formula  symmetry  case  functional  result
Ce2O2Te (cerium oxytelluride)  I4/mmm  (103) facet, top layer O, then Ce  DFT (r2SCAN)  outward shift δz of outer O atoms with respect to mid-slab -0.08 Å
alpha-yttrium trialuminide  -  (10-10) facet, top layer Y, then Al  DFT (r2SCAN)  outward shift δz of outer Y atoms with respect to mid-slab -0.15 Å
RuRhZnSn intermetallic  F-43m  (110) facet, top layer RuRhZnSn, then RuRhZnSn  DFT (r2SCAN)  outward shift δz of outer Ru atoms with respect to mid-slab -0.10 Å; outward shift δz of outer Rh atoms with respect to mid-slab -0.10 Å; outward shift δz of outer Zn atoms with respect to mid-slab 0.03 Å; outward shift δz of outer Sn atoms with respect to mid-slab 0.13 Å
Sc3AsTe3  P63/m  (11-20) facet, top layer half a plane of As, then Sc  r2SCAN+rVV10  outward shift δz of outer As atoms with respect to mid-slab -0.09 Å
heazlewoodite (nickel subsulphide)  -  (10-11) facet, top layer NiS, then Ni  DFT (r2SCAN)  outward shift δz of outer S atoms with respect to mid-slab 0.05 Å; outward shift δz of outer Ni atoms with respect to mid-slab -0.13 Å
Ba2Cu(BO3)2  C2/m  (100) facet, top layer Ba, then O  DFT (r2SCAN)  outward shift δz of outer Ba atoms with respect to mid-slab -0.24 Å
C30H28Co2N6O10  P-1  (001) facet, top layer N, then 2 H  r2SCAN+rVV10  outward shift δz of outer N atoms with respect to mid-slab 0.20 Å
Sc6FeGa2 intermetallic  P-62m  (10-10) facet, top layer Sc, then Ga  DFT (r2SCAN)  outward shift δz of outer Sc atoms with respect to mid-slab -0.16 Å
AgIn2AsTe2  I-4m2  (100) facet, top layer AgIn2AsTe2, then AgIn2AsTe2  r2SCAN+rVV10  outward shift δz of outer Ag atoms with respect to mid-slab -0.58 Å; outward shift δz of outer As atoms with respect to mid-slab 0.15 Å
CaAlO(BO3)  Ccc2  (010) facet, top layer O, then Ca  DFT (r2SCAN)  outward shift δz of outer O atoms with respect to mid-slab -0.11 Å
CaPdAgGe2 (calcium palladium silver germanide)  I-4m2  (112) facet, top layer Ge, then CaPdAg  DFT (r2SCAN)  outward shift δz of outer Ge atoms with respect to mid-slab 0.11 Å
antiperovskite MgNi3C  -  (110) facet, top layer half a plane of Ni, then MgNiC  DFT (r2SCAN)  outward shift δz of outer Ni atoms with respect to mid-slab -0.22 Å